Calculated properties

RPBE run on C15 GdFe2 (Fd-3m) finished: unit cell volume (Z = 8) = 409.4 Å³